{"compound": "RbKWS₄", "space_group": "P2₁/m", "method": "r²SCAN+rVV10", "volume [Å³ per atom]": 29}
{"compound": "TiW₇", "space_group": "Im3̄m", "system": "at 600 K", "method": "r²SCAN", "frequency below which heat is carried (50%) [cm-1]": 102, "frequency below which heat is carried (90%) [cm-1]": 166}